Computed values

HfZrTi2S4Se4 [C2/m] by r2SCAN+D3(BJ) -> unit-cell volume 533.4 Å³, number of formula units Z 2
V3RhB3 [Cmcm] by GGA-PBE -> unit-cell volume 281.1 Å³, number of formula units Z 4
GdZn2Ge [Pnma] by PBE+U -> unit-cell volume 317.4 Å³, number of formula units Z 4
CdSiAs2 [Aem2] by LDA -> unit-cell volume (Z = 8) 749.8 Å³
AlB2 [P6/mmm] by r²SCAN -> unit-cell volume 25.32 Å³, number of formula units Z 1, volume per atom 8.438 Å³
NaMgAs [P4/nmm] by revPBE+D3(BJ) -> unit-cell volume (6 atoms) 129.5 Å³
Pb2Zr2Ni3O8 [I4/mmm] by MACE-MPA-0 (machine-learned potential) (remark: doubtful: it relaxed to a cell whose proportions differ from the given one's by over 8%) -> unit-cell volume (Z = 2) 481.0 Å³
TaAu [P4/mmm] by r²SCAN -> unit-cell volume (Z = 1) 34.63 Å³, volume per atom 17.31 Å³
fluorite-type CoSi2 [Fm-3m] by GGA-PBE -> unit-cell volume 154.0 Å³, number of atoms in the cell 12
TlNiIrCl6 [P312] by r2SCAN+U+rVV10 -> unit-cell volume (9 atoms) 232.4 Å³
ordered In0.5Ga1.5Se3 [P1] by r²SCAN -> unit-cell volume 263.9 Å³, number of atoms in the cell 10, volume per atom 26.39 Å³
EuTl3 [Pm-3m] by MACE-MPA-0 (machine-learned potential) -> unit-cell volume (4 atoms) 119.9 Å³, volume per atom 29.99 Å³
Sc3Ru2Al [P4/mmm] by optPBE-vdW -> unit-cell volume 106.0 Å³, number of formula units Z 1
Mn(SeO3)2 [P21/c] by r2SCAN+U -> unit-cell volume (Z = 2) 251.6 Å³
GdAg3Se3 [R-3] by r²SCAN -> unit-cell volume (hexagonal axes, 42 atoms) 1008 Å³, volume per atom 24.01 Å³
Mn4Ni3Pd [Im-3m] by SevenNet-0 (machine-learned potential) -> unit-cell volume (16 atoms) 215.3 Å³
Mn3Pb [P63/mmc] by GGA-PBEsol -> unit-cell volume (8 atoms) 112.3 Å³
PbMgO3 [R3c] by r²SCAN -> unit-cell volume (hexagonal axes) 361.8 Å³, number of atoms in the cell 30, volume per atom 12.06 Å³
Sc3BiC [R-3m] by r2SCAN+SOC -> unit-cell volume (hexagonal axes) 283.8 Å³, number of formula units Z 3
K2InBiI6 [R3] by LDA -> unit-cell volume (hexagonal axes, Z = 3) 1276 Å³
CuPt-ordered InP0.5As0.5 [R3m] by LDA -> unit-cell volume (hexagonal axes, 12 atoms) 317.3 Å³
TiNb2Mo3 [Amm2] by HSE -> unit-cell volume 195.1 Å³, number of atoms in the cell 12
L12 AuAg3 by PET-OMat-S (machine-learned potential) -> unit-cell volume 71.26 Å³, number of atoms in the cell 4
ScRhNi2 [P4/mmm] by r2SCAN+rVV10 -> unit-cell volume 52.68 Å³, number of atoms in the cell 4, volume per atom 13.17 Å³
hexagonal YSi2 by r2SCAN+rVV10 -> unit-cell volume (3 atoms) 56.85 Å³
ScZrGa [P4/nmm] by r²SCAN -> unit-cell volume (6 atoms) 123.6 Å³, volume per atom 20.60 Å³
HfWN2 [P-6m2] by GGA-PBEsol -> unit-cell volume (Z = 1) 43.08 Å³, volume per atom 10.77 Å³
Al2CTe [I-42d] by GGA-PBEsol -> unit-cell volume (Z = 4) 295.8 Å³
ZrMo2O8 [P-3m1] by optB88-vdW (remark: doubtful: it relaxed to a cell whose proportions differ from the given one's by over 8%) -> unit-cell volume (11 atoms) 162.7 Å³, volume per atom 14.79 Å³
Sr3CrN3 [P63/m] by r²SCAN -> unit-cell volume (14 atoms) 273.6 Å³
BC8 C by GFN1-xTB (tight binding) -> unit-cell volume (16 atoms) 86.36 Å³
ZnGa2P3H3Se [Cmc21] by r²SCAN -> unit-cell volume 707.2 Å³, number of formula units Z 4